DFT results

[HSE06] Cs2SnCl3Br (I4mm): unit cell volume = 558.9 Å³, number of formula units Z = 2
[HSE06] CaAg (Cmcm): unit cell volume = 222.1 Å³, number of atoms in the cell = 8